At the DFT-PBE level, alpha-quartz GeO2 shows a unit-cell volume of 127.6 Å³ and a number of atoms in the cell of 9.
According to DFT-r2SCAN, SrMgP2O7 (C2) has a unit-cell volume (Z = 2) of 267.5 Å³.
At the optPBE-vdW level, Ge3N (Cmmm) shows a unit-cell volume of 582.9 Å³ and a number of atoms in the cell of 16.
According to DFT-r2SCAN, BiAu3S3 (R3c) has a unit-cell volume (hexagonal axes, 42 atoms) of 979.4 Å³ and a volume per atom of 23.32 Å³.